Calculated properties

Q: What does r2SCAN shifted to the HSE06 gap give for MgPaSbO6 (P-31c)?
A: The real part of the refractive index at 589 nm with the electric field perpendicular to c is 2.00 and the n (E ∥ c, λ = 589 nm) is 1.99.

Task: estimate the r2SCAN+rVV10 shifted to the HSE06 gap result for CsKNa2S2 (P4mm).
Answer: real part of the refractive index at 589 nm with the electric field perpendicular to c 1.95 and n (E ∥ c, λ = 589 nm) 1.98

Q: What does r2SCAN shifted to the HSE06 gap+SOC give for C7H8BiBr3Te (P21/c)?
A: The RI at 589 nm (48° from the c axis) is 2.24, the b-axis refractive index at 589 nm is 2.29 and the index of refraction at 589 nm along a principal axis tilted 38° from a is 2.52.

Q: What does r2SCAN+U shifted to the HSE06 gap give for FeVO4 (Imma)?
A: The refractive index for 589 nm light polarised parallel to the a-axis is 2.74, the b-axis refractive index at 589 nm is 2.82 and the n (E ∥ c, λ = 589 nm) is 2.38.

Q: What does r2SCAN+rVV10 shifted to the HSE06 gap give for Na2RaSnS4 (I-42m)?
A: The real part of the refractive index at 589 nm with the electric field perpendicular to c is 2.19 and the n (E ∥ c, λ = 589 nm) is 2.18.

Task: estimate the r2SCAN+rVV10 shifted to the HSE06 gap result for CsAlSbH (R3m).
Answer: real part of the refractive index at 589 nm with the electric field perpendicular to c 3.04 and n (E ∥ c, λ = 589 nm) 2.47

Task: estimate the r2SCAN+rVV10 shifted to the HSE06 gap result for Ag2(SH)Cl (P4mm).
Answer: real part of the refractive index at 589 nm with the electric field perpendicular to c 2.31 and n (E ∥ c, λ = 589 nm) 2.16

Task: estimate the r2SCAN shifted to the HSE06 gap result for NaLaScNbO6 (C2/m).
Answer: n(589 nm) nearly ⊥ ab 2.08, index of refraction at 589 nm along a principal axis tilted 6° from a 2.12 and b-axis refractive index at 589 nm 2.13

Q: What does r2SCAN shifted to the HSE06 gap give for LaSiP3 (P21/c)?
A: The RI at 589 nm (16° from the c axis) is 3.58, the b-axis refractive index at 589 nm is 3.87 and the index of refraction at 589 nm along a principal axis tilted 20° from a is 3.97.

Task: estimate the r2SCAN+rVV10 shifted to the HSE06 gap result for C12H4N2S2 (P-1).
Answer: index of refraction at 589 nm along a principal axis tilted 31° from a 1.64, RI at 589 nm (10° from the c axis) 2.49 and index of refraction at 589 nm along a principal axis tilted 30° from b 2.98

Q: What does r2SCAN+rVV10 shifted to the HSE06 gap give for CsPuSnTe3 (P21/m)?
A: The RI at 589 nm (8° from the c axis) is 2.73, the index of refraction at 589 nm approximately perpendicular to the bc-plane is 3.05 and the b-axis refractive index at 589 nm is 4.11.

Q: What does r2SCAN+rVV10 shifted to the HSE06 gap give for NaTlBr4 (Cmcm)?
A: The refractive index for 589 nm light polarised parallel to the a-axis is 2.02, the b-axis refractive index at 589 nm is 2.07 and the n (E ∥ c, λ = 589 nm) is 2.14.

Q: What does r2SCAN+rVV10 shifted to the HSE06 gap give for C28H46Mn (P-1)?
A: The index of refraction at 589 nm along a principal axis tilted 31° from a is 1.63, the RI at 589 nm (43° from the c axis) is 1.64 and the RI at 589 nm (48° from the c axis) is 1.66.

Q: What does r2SCAN shifted to the HSE06 gap give for Sc3AlO6 (Cmc21)?
A: The refractive index for 589 nm light polarised parallel to the a-axis is 2.00, the b-axis refractive index at 589 nm is 1.97 and the n (E ∥ c, λ = 589 nm) is 2.00.

Task: estimate the r2SCAN+U shifted to the HSE06 gap result for Na5Fe2(CO3)2(PO4)2 (Pm).
Answer: index of refraction at 589 nm along a principal axis tilted 7° from b 1.63, index of refraction at 589 nm approximately perpendicular to the bc-plane 1.67 and RI at 589 nm (3° from the c axis) 1.75

Task: estimate the r2SCAN shifted to the HSE06 gap+SOC result for BiInS2 (P21/m).
Answer: index of refraction at 589 nm along a principal axis tilted 34° from a 3.74, RI at 589 nm (49° from the c axis) 3.61 and b-axis refractive index at 589 nm 3.91

Q: What does r2SCAN shifted to the HSE06 gap give for KCoIrS3 (P21/m)?
A: The index of refraction at 589 nm along a principal axis tilted 24° from a is 2.44, the index of refraction at 589 nm along a principal axis tilted 37° from b is 3.20 and the index of refraction at 589 nm along a principal axis tilted 53° from b is 3.68.

Q: What does r2SCAN+rVV10 shifted to the HSE06 gap give for K3La3US8 (R-3m)?
A: The real part of the refractive index at 589 nm with the electric field perpendicular to c is 2.19 and the n (E ∥ c, λ = 589 nm) is 1.98.

Task: estimate the r2SCAN+rVV10 shifted to the HSE06 gap result for CH4Co2O7P2 (C2/c).
Answer: RI at 589 nm (8° from the c axis) 1.65, b-axis refractive index at 589 nm 1.65 and index of refraction at 589 nm approximately perpendicular to the bc-plane 1.66

Task: estimate the r2SCAN+rVV10 shifted to the HSE06 gap result for Ag2Te2O5 (Ima2).
Answer: refractive index for 589 nm light polarised parallel to the a-axis 2.43, b-axis refractive index at 589 nm 2.32 and n (E ∥ c, λ = 589 nm) 2.24

Task: estimate the r2SCAN+rVV10 shifted to the HSE06 gap result for K2NaCaBr5 (Cmc21).
Answer: refractive index for 589 nm light polarised parallel to the a-axis 1.71, b-axis refractive index at 589 nm 1.72 and n (E ∥ c, λ = 589 nm) 1.71

Task: estimate the r2SCAN+rVV10 shifted to the HSE06 gap result for C10H9Cl2N3Zn (P-1).
Answer: index of refraction at 589 nm along a principal axis tilted 23° from a 1.61, index of refraction at 589 nm along a principal axis tilted 34° from b 1.94 and RI at 589 nm (45° from the c axis) 2.15

Task: estimate the r2SCAN shifted to the HSE06 gap+SOC result for BaSr2PbBr8 (Pmmm).
Answer: refractive index for 589 nm light polarised parallel to the a-axis 2.01, b-axis refractive index at 589 nm 2.02 and n (E ∥ c, λ = 589 nm) 2.01

Task: estimate the r2SCAN shifted to the HSE06 gap result for Li2AgGeF8 (Cmmm).
Answer: refractive index for 589 nm light polarised parallel to the a-axis 1.95, b-axis refractive index at 589 nm 1.47 and n (E ∥ c, λ = 589 nm) 1.52

Task: estimate the r2SCAN+rVV10 shifted to the HSE06 gap result for C11H8O3 (C2/c).
Answer: b-axis refractive index at 589 nm 1.70, index of refraction at 589 nm along a principal axis tilted 30° from a 1.76 and RI at 589 nm (32° from the c axis) 1.87

Q: What does r2SCAN shifted to the HSE06 gap give for Cu2AlBSe4 (I-4)?
A: The real part of the refractive index at 589 nm with the electric field perpendicular to c is 2.86 and the n (E ∥ c, λ = 589 nm) is 2.85.

Q: What does r2SCAN shifted to the HSE06 gap give for Cs3AuSi4 (Pmmn)?
A: The refractive index for 589 nm light polarised parallel to the a-axis is 2.86, the b-axis refractive index at 589 nm is 2.94 and the n (E ∥ c, λ = 589 nm) is 3.70.

Q: What does r2SCAN+rVV10 shifted to the HSE06 gap give for TlHgI (P4/nmm)?
A: The real part of the refractive index at 589 nm with the electric field perpendicular to c is 4.01 and the n (E ∥ c, λ = 589 nm) is 3.60.

Task: estimate the r2SCAN shifted to the HSE06 gap result for NaSbP2S6 (P21/c).
Answer: RI at 589 nm (54° from the c axis) 2.71, index of refraction at 589 nm along a principal axis tilted 35° from a 2.77 and b-axis refractive index at 589 nm 2.84

Q: What does r2SCAN+U shifted to the HSE06 gap give for βI-Li2CoSiO4?
A: The refractive index for 589 nm light polarised parallel to the a-axis is 1.71, the b-axis refractive index at 589 nm is 1.69 and the n (E ∥ c, λ = 589 nm) is 1.71.

Q: What does r2SCAN shifted to the HSE06 gap give for LiBa4W2N7 (P2/c)?
A: The RI at 589 nm (9° from the c axis) is 2.45, the b-axis refractive index at 589 nm is 2.51 and the index of refraction at 589 nm approximately perpendicular to the bc-plane is 2.53.

Q: What does r2SCAN shifted to the HSE06 gap give for SrTe2F11 (Ibam)?
A: The refractive index for 589 nm light polarised parallel to the a-axis is 2.87, the b-axis refractive index at 589 nm is 4.66 and the n (E ∥ c, λ = 589 nm) is 1.54.